* BaBe2As2 [I4/mmm, no. 139]: DFT (r2SCAN) volume of the conventional unit cell (10 atoms) 198.4 Å³, volume per atom 19.84 Å³
* FeCo2Ni5 [Cmmm, no. 65]: hybrid DFT (HSE06) volume of the conventional unit cell 181.4 Å³, number of atoms in the cell 16, volume per atom 11.34 Å³
* SrHo2PtO5 [P4/mbm, no. 127]: DFT (r2SCAN) unit cell volume (Z = 2) 240.3 Å³
* Na3Sb [Immm]: PET-MAD-S 1.6 (machine-learned potential) volume of the unit cell (8 atoms) 205.8 Å³
* ZnSe [Fm-3m]: DFT (PBEsol) cell volume (Z = 4) 146.9 Å³, volume per atom 18.36 Å³
* Pb2BiNbO6 [Pmm2, no. 25]: DFT (LDA) unit cell volume 160.8 Å³, number of formula units Z 1
* GaAlB2N4 [Pm]: LAK conventional cell volume 66.90 Å³, number of formula units Z 1
* ordered Sn0.5Ge0.5O2 [P-42_1m, no. 113]: r2SCANh unit cell volume (12 atoms) 126.4 Å³
* CoGe4 [P3_121, no. 152]: DFT (PBEsol) volume of the conventional unit cell 238.1 Å³, number of atoms in the cell 15, volume per atom 15.87 Å³
* Cu10InSn [C2/m]: DFT (LDA) cell volume (24 atoms) 303.7 Å³, volume per atom 12.65 Å³
* Li2BeGe [P63/mmc]: DFT (r2SCAN) volume of the unit cell (Z = 2) 113.8 Å³
* Nb3WO8 [Cmmm, no. 65]: SevenNet-0 (machine-learned potential) (remark: doubtful: it relaxed to a cell whose proportions differ from the given one's by over 8%) volume of the unit cell (Z = 2) 298.3 Å³
* RbMg2AsSe [I-4m2, no. 119]: PET-OMAD-S+D3(BJ) (machine-learned potential) volume of the conventional unit cell 306.5 Å³, number of atoms in the cell 10, volume per atom 30.65 Å³
* TiTaSi2 [P-6m2, no. 187]: DFT (PBE) volume of the conventional unit cell (4 atoms) 62.25 Å³
* SrCr4O7 [C2/c, no. 15]: PBE+U cell volume 721.4 Å³, number of atoms in the cell 48, volume per atom 15.03 Å³
* TaNi2 [Cmmm, no. 65]: hybrid DFT (HSE06) unit cell volume 154.0 Å³, number of atoms in the cell 12, volume per atom 12.83 Å³
* NbCo2Al3 [P4/mmm]: mBEEF unit cell volume (6 atoms) 76.98 Å³
* Nb6CoRh [Pm-3, no. 200]: DFT (LDA) cell volume (8 atoms) 127.9 Å³
* In3O2 [P-3m1]: DFT (r2SCAN) conventional cell volume (Z = 1) 91.30 Å³
* VSi [Amm2]: DFT (PBEsol) unit cell volume 51.25 Å³, number of atoms in the cell 4
* Cs3RbSr4Sb4 [I4mm]: DFT (r2SCAN) volume of the conventional unit cell (24 atoms) 1149 Å³
* Fe2CoNi [P4/mmm, no. 123]: DFT (PBE) conventional cell volume 46.59 Å³, number of atoms in the cell 4
* Ba2PdAuP2 [P-6m2, no. 187]: MS-PBEl cell volume 151.4 Å³, number of formula units Z 1, volume per atom 25.23 Å³
* Sn4GeSi3 [R3m, no. 160]: DFT (PBEsol) volume of the conventional unit cell (hexagonal axes) 651.5 Å³, number of formula units Z 3
* Na7Co2O6 [C2/c, no. 15]: vdW-DF2 cell volume (Z = 4) 889.8 Å³
* CoTeO3 [R-3, no. 148]: r2SCAN+U unit-cell volume (hexagonal axes, Z = 6) 465.3 Å³
* MgCuZn2Se4 [I-42m, no. 121]: DFT (PBEsol) volume of the unit cell (16 atoms) 361.7 Å³
* CaZnSiTe4 [I-4, no. 82]: AM05 cell volume V (14 atoms) 450.3 Å³
* Ti3IrO [Cmcm, no. 63]: DFT (r2SCAN) cell volume V (Z = 4) 268.4 Å³
* perovskite GdScO3: DFT (r2SCAN) unit cell volume 250.2 Å³, number of atoms in the cell 20
* Sc2TiMgN [P4/mmm]: DFT (r2SCAN) conventional cell volume 84.92 Å³, number of atoms in the cell 5
* Na2TcO3 [C2/m]: DFT (r2SCAN) unit-cell volume 271.4 Å³, number of atoms in the cell 24